First-principles data

At the LDA level, TiTcCoSn in F-43m shows a DOS near EF (about ±0.2 eV) of 0.260 states/eV per atom and a mean magnitude of the group velocity on the Fermi surface of 2.003 10⁵ m/s.
At the LDA level, HfZr2 in P6/mmm shows a DOS near EF (about ±0.2 eV) of 0.800 states/eV per atom and a mean magnitude of the group velocity on the Fermi surface of 3.807 10⁵ m/s.